Computed values

Pd₃Sc₂ [No. 63]; r2SCAN; energy above hull: 32 meV/atom; cohesive energy: 4.96 eV/atom; states at Fermi level: 0.52 per eV per atom; unenhanced Sommerfeld coefficient: 6.10 mJ/(mol K²); density: 7.94 g/cm³
SnIn₄CaS₈ [No. 160]; r2SCAN+rVV10; vibrational entropy (50 K): 73 J/(mol K); vibrational entropy (100 K): 183 J/(mol K); vibrational entropy (200 K): 365 J/(mol K); vibrational entropy (298 K): 490 J/(mol K); vibrational entropy (600 K): 725 J/(mol K); vibrational entropy (1000 K): 902 J/(mol K)
Ti5CuSb2 [I4/mcm]; r2SCAN; vibrational entropy (50 K): 19.2 J/(mol K); vibrational entropy (100 K): 76.0 J/(mol K); vibrational entropy (200 K): 178.4 J/(mol K); vibrational entropy (298 K): 250.4 J/(mol K); vibrational entropy (600 K): 384.8 J/(mol K); vibrational entropy (1000 K): 485.6 J/(mol K)
SrNiSi [P4/nmm]; PBEsol+DMFT; electronic heat capacity coefficient γ: 4.680 mJ/(mol K²)
Ga₂Ni₅Mn [No. 139]; r2SCAN; energy above hull: 72 meV/atom; cohesive energy: 4.28 eV/atom; states at Fermi level: 0.63 per eV per atom; unenhanced Sommerfeld coefficient: 11.92 mJ/(mol K²); density: 8.74 g/cm³
Ni₂Hf₂Sb [No. 127]; r2SCAN; energy above hull: 21 meV/atom; cohesive energy: 5.48 eV/atom; states at Fermi level: 0.32 per eV per atom; unenhanced Sommerfeld coefficient: 3.80 mJ/(mol K²); density: 11.82 g/cm³; formation energy with spin-orbit coupling: -0.568 eV/atom
PuYI₄ [No. 10]; r2SCAN+rVV10; energy above hull: 51 meV/atom; cohesive energy: 3.71 eV/atom; states at Fermi level: 0.57 per eV per atom; unenhanced Sommerfeld coefficient: 8.10 mJ/(mol K²); density: 6.22 g/cm³; formation energy with spin-orbit coupling: -1.345 eV/atom
ordered YCo₂Si₀.₅Ge₀.₅As [No. 38]; PBEsol+DMFT; electronic heat capacity coefficient γ: 23.955 mJ/(mol K²)
HfPt₂Ge [No. 63]; r2SCAN; energy above hull: 100 meV/atom; cohesive energy: 6.30 eV/atom; states at Fermi level: 0.42 per eV per atom; unenhanced Sommerfeld coefficient: 3.92 mJ/(mol K²); density: 15.99 g/cm³; formation energy with spin-orbit coupling: -0.874 eV/atom
InYSe₃ [No. 36]; harmonic phonons in HSE06+D3 (as a correction to r2SCAN+rVV10's); ratio of the lowest phonon gap's upper edge to its lower (1 if there is no gap) by HSE06: 1; zero-point energy by HSE06: 25.8 meV per atom; vibrational entropy at 298 K by HSE06: 197.5 J/(mol K); harmonic heat capacity at 298 K by HSE06: 119.0 J/(mol K)
PbZnCo₂ [No. 71]; PBEsol+DMFT; electronic heat capacity coefficient γ: 20.416 mJ/(mol K²)
SrIrPdGaSn [P4/nmm]; r2SCAN; energy above hull: 56 meV/atom; cohesive energy: 4.48 eV/atom; states at Fermi level: 0.45 per eV per atom; unenhanced Sommerfeld coefficient: 5.35 mJ/(mol K²); density: 9.11 g/cm³; formation energy with spin-orbit coupling: -0.640 eV/atom
In₂Sr₃Ge₃O₁₂ garnet; r2SCAN; vibrational entropy (50 K): 24 J/(mol K); vibrational entropy (100 K): 96 J/(mol K); vibrational entropy (200 K): 260 J/(mol K); vibrational entropy (298 K): 400 J/(mol K); vibrational entropy (600 K): 700 J/(mol K); vibrational entropy (1000 K): 942 J/(mol K)
MoWSi2C4 [P3m1]; PBEsol+DMFT; electronic heat capacity coefficient γ: 8.080 mJ/(mol K²)
Al₂Ag₄Mg₃ [No. 12]; r2SCAN; energy above hull: 32 meV/atom; cohesive energy: 2.78 eV/atom; states at Fermi level: 0.22 per eV per atom; unenhanced Sommerfeld coefficient: 4.68 mJ/(mol K²); density: 5.76 g/cm³
Ga₂InSr₆ [No. 71]; r2SCAN; energy above hull: 35 meV/atom; cohesive energy: 2.44 eV/atom; states at Fermi level: 0.71 per eV per atom; unenhanced Sommerfeld coefficient: 15.03 mJ/(mol K²); density: 3.73 g/cm³
Al₄Au₄Ca [No. 137]; r2SCAN; energy above hull: 73 meV/atom; cohesive energy: 3.88 eV/atom; states at Fermi level: 0.32 per eV per atom; unenhanced Sommerfeld coefficient: 6.84 mJ/(mol K²); density: 8.98 g/cm³; formation energy with spin-orbit coupling: -0.557 eV/atom
nickel monocarbide (NiC) [No. 63]; PBEsol+DMFT; electronic heat capacity coefficient γ: 3.210 mJ/(mol K²)
Sr6In2N [Fm-3m]; r2SCAN; energy above hull: 0.0 meV/atom; cohesive energy: 2.79 eV/atom; states at Fermi level: 0.56 per eV per atom; unenhanced Sommerfeld coefficient: 11.79 mJ/(mol K²); density: 4.12 g/cm³
V6PdGe [Pm-3]; r2SCAN; energy above hull: 28 meV/atom; cohesive energy: 4.75 eV/atom; states at Fermi level: 1.15 per eV per atom; unenhanced Sommerfeld coefficient: 21.68 mJ/(mol K²); density: 7.33 g/cm³
Ba3Au2Sn4 [C2/m]; r2SCAN; energy above hull: 4 meV/atom; cohesive energy: 3.66 eV/atom; states at Fermi level: 0.51 per eV per atom; unenhanced Sommerfeld coefficient: 10.80 mJ/(mol K²); density: 7.08 g/cm³; formation energy with spin-orbit coupling: -0.780 eV/atom
InPtMg₂La [No. 107]; r2SCAN; energy above hull: 62 meV/atom; cohesive energy: 3.77 eV/atom; states at Fermi level: 0.51 per eV per atom; unenhanced Sommerfeld coefficient: 5.95 mJ/(mol K²); density: 6.90 g/cm³; formation energy with spin-orbit coupling: -0.673 eV/atom
RuTiSi [No. 189]; PBEsol+DMFT; electronic heat capacity coefficient γ: 4.986 mJ/(mol K²)
FeSi2 [Fm-3m]; PBEsol+DMFT; electronic heat capacity coefficient γ: 9.231 mJ/(mol K²)